First-principles data

When K2PbBe2F8 (#166) is calculated with r²SCAN shifted to the HSE06 gap+SOC, the refractive index at long wavelengths is 1.54, the electronic permittivity is 2.36, the refractive index at 589 nm is 1.55, the birefringence at long wavelengths is 0.013, the birefringence at 589 nm is 0.012 and the Abbe number is 54.
When LuAgSe2 (#19) is calculated with r²SCAN shifted to the HSE06 gap, the refractive index at long wavelengths is 2.72, the electronic permittivity is 7.39, the refractive index at 589 nm is 2.98, the birefringence at long wavelengths is 0.096, the birefringence at 589 nm is 0.107 and the onset of direct absorption at 1 per μm is 2.71 eV.
We ran r²SCAN+rVV10 shifted to the HSE06 gap on BaAg2RuBr8 (P-1) and found that its refractive index at long wavelengths is 2.64, its electronic permittivity is 6.95, its refractive index at 589 nm is 2.07, its birefringence at long wavelengths is 0.379, its birefringence at 589 nm is 0.513 and its onset of direct absorption at 1 per μm is 1.14 eV.
We ran r²SCAN+rVV10 shifted to the HSE06 gap on CsK2InCl4 (#10) and found that its refractive index at long wavelengths is 1.72, its electronic permittivity is 2.97, its refractive index at 589 nm is 1.77, its birefringence at long wavelengths is 0.009, its birefringence at 589 nm is 0.009 and its Abbe number is 23.
We ran r²SCAN+rVV10 shifted to the HSE06 gap on C8H24As6BiN2RbS12 (#148) and found that its refractive index at long wavelengths is 2.32, its electronic permittivity is 5.38, its refractive index at 589 nm is 2.49, its birefringence at long wavelengths is 0.281, its birefringence at 589 nm is 0.362 and its Abbe number is 9.3.
When C24H32N6O2S4 (#2) is calculated with r²SCAN+rVV10 shifted to the HSE06 gap, the refractive index at long wavelengths is 1.89, the electronic permittivity is 3.59, the refractive index at 589 nm is 2.08, the birefringence at long wavelengths is 0.362, the birefringence at 589 nm is 0.712 and the onset of direct absorption at 1 per μm is 2.73 eV.
We ran r²SCAN+U+rVV10 shifted to the HSE06 gap on Cr3O8 (#12) and found that its refractive index at long wavelengths is 2.53, its electronic permittivity is 6.39, its refractive index at 589 nm is 2.95, its birefringence at long wavelengths is 0.326, its birefringence at 589 nm is 0.713 and its onset of direct absorption at 1 per μm is 2.07 eV.
When K4As2O7 (C2/c) is calculated with r²SCAN shifted to the HSE06 gap, the refractive index at long wavelengths is 1.57, the electronic permittivity is 2.46, the refractive index at 589 nm is 1.58, the birefringence at long wavelengths is 0.020, the birefringence at 589 nm is 0.020 and the Abbe number is 53.
We ran r²SCAN shifted to the HSE06 gap on double perovskite Ba2CaWO6 (#225) and found that its refractive index at long wavelengths is 2.05, its electronic permittivity is 4.20, its refractive index at 589 nm is 2.10, its Abbe number is 28, its onset of direct absorption at 1 per μm is 4.68 eV and its calculated onset above band gap is 0.41 eV.
We ran r²SCAN shifted to the HSE06 gap on K4TlF5 (#71) and found that its refractive index at long wavelengths is 1.56, its electronic permittivity is 2.43, its refractive index at 589 nm is 1.58, its birefringence at long wavelengths is 0.021, its birefringence at 589 nm is 0.029 and its Abbe number is 33.
When BaSb2P (#12) is calculated with r²SCAN+rVV10 shifted to the HSE06 gap, the refractive index at long wavelengths is 3.82, the electronic permittivity is 14.6, the refractive index at 589 nm is 3.96, the birefringence at long wavelengths is 1.149, the birefringence at 589 nm is 0.770 and the onset of direct absorption at 1 per μm is 1.18 eV.
We ran r²SCAN shifted to the HSE06 gap on Ca5TaN5 (#57) and found that its refractive index at long wavelengths is 2.31, its electronic permittivity is 5.33, its refractive index at 589 nm is 2.45, its birefringence at long wavelengths is 0.034, its birefringence at 589 nm is 0.064 and its onset of direct absorption at 1 per μm is 2.83 eV.
Experimentally, CuSO4 (hydrocyanite, orthorhombic) has a refractive index of 1.733 (at 589 nm, single value listed). We ran r²SCAN shifted to the HSE06 gap on CuSO4 (P-42c) and found that its refractive index at long wavelengths is 1.83, its electronic permittivity is 3.33, its refractive index at 589 nm is 1.93, its birefringence at long wavelengths is 0.069, its birefringence at 589 nm is 0.097 and its Abbe number is 8.6.
When KCo(CO3)(PO4) (P-1) is calculated with r²SCAN+U shifted to the HSE06 gap, the refractive index at long wavelengths is 2.02, the electronic permittivity is 4.07, the refractive index at 589 nm is 2.23, the birefringence at long wavelengths is 0.276, the birefringence at 589 nm is 0.383 and the onset of direct absorption at 1 per μm is 2.55 eV.
We ran r²SCAN+rVV10 shifted to the HSE06 gap on Cs2KAlBi2 (#72) and found that its refractive index at long wavelengths is 2.85, its electronic permittivity is 8.13, its refractive index at 589 nm is 3.42, its birefringence at long wavelengths is 0.196, its birefringence at 589 nm is 0.493 and its onset of direct absorption at 1 per μm is 1.30 eV.
We ran r²SCAN shifted to the HSE06 gap on low-pressure Mg3BN3 and found that its refractive index at long wavelengths is 1.93, its electronic permittivity is 3.71, its refractive index at 589 nm is 1.98, its birefringence at long wavelengths is 0.240, its birefringence at 589 nm is 0.251 and its onset of direct absorption at 1 per μm is 2.65 eV.
When Cs(BF4)2 (#12) is calculated with r²SCAN shifted to the HSE06 gap, the refractive index at long wavelengths is 1.50, the electronic permittivity is 2.25, the refractive index at 589 nm is 1.63, the birefringence at long wavelengths is 0.440, the birefringence at 589 nm is 0.740 and the onset of direct absorption at 1 per μm is 2.74 eV.
We ran r²SCAN+U shifted to the HSE06 gap on NaMnBO3 (#15) and found that its refractive index at long wavelengths is 1.71, its electronic permittivity is 2.91, its refractive index at 589 nm is 1.73, its birefringence at long wavelengths is 0.050, its birefringence at 589 nm is 0.053 and its Abbe number is 46.
When UAs2O6 (#12) is calculated with r²SCAN+rVV10 shifted to the HSE06 gap, the refractive index at long wavelengths is 2.12, the electronic permittivity is 4.49, the refractive index at 589 nm is 2.18, the birefringence at long wavelengths is 0.211, the birefringence at 589 nm is 0.237 and the Abbe number is 22.
When TlBH4 (#216) is calculated with r²SCAN shifted to the HSE06 gap, the refractive index at long wavelengths is 1.89, the electronic permittivity is 3.56, the refractive index at 589 nm is 1.94, the Abbe number is 24, the onset of direct absorption at 1 per μm is 4.89 eV and the calculated onset above band gap is 0.01 eV.
We ran r²SCAN+rVV10 shifted to the HSE06 gap on Ba2BiInS5 (#36) and found that its refractive index at long wavelengths is 2.52, its electronic permittivity is 6.36, its refractive index at 589 nm is 2.71, its birefringence at long wavelengths is 0.112, its birefringence at 589 nm is 0.152 and its onset of direct absorption at 1 per μm is 2.86 eV.
We ran r²SCAN shifted to the HSE06 gap on CsNaOs2O8 (#164) and found that its refractive index at long wavelengths is 1.81, its electronic permittivity is 3.27, its refractive index at 589 nm is 1.69, its birefringence at long wavelengths is 0.023, its birefringence at 589 nm is 0.306 and its onset of direct absorption at 1 per μm is 1.55 eV.
We ran r²SCAN+rVV10 shifted to the HSE06 gap on BaZnSn2S6 (C2/c) and found that its refractive index at long wavelengths is 2.44, its electronic permittivity is 5.93, its refractive index at 589 nm is 2.63, its birefringence at long wavelengths is 0.158, its birefringence at 589 nm is 0.205 and its onset of direct absorption at 1 per μm is 2.54 eV.
When Fr2KPuBr6 (#225) is calculated with r²SCAN+rVV10 shifted to the HSE06 gap, the refractive index at long wavelengths is 1.65, the electronic permittivity is 2.72, the refractive index at 589 nm is 1.67, the Abbe number is 47, the onset of direct absorption at 1 per μm is 3.89 eV and the calculated onset above band gap is 0.35 eV.